Computed values

- C12H9BrN2O (P-1): r2SCAN+rVV10 shifted to the HSE06 gap refractive index n at 34° from [010] (λ = 589 nm) 1.54, n(589 nm) at 22° from the a axis 1.96, principal index of refraction at λ = 589 nm with vibration direction 41° from c 2.24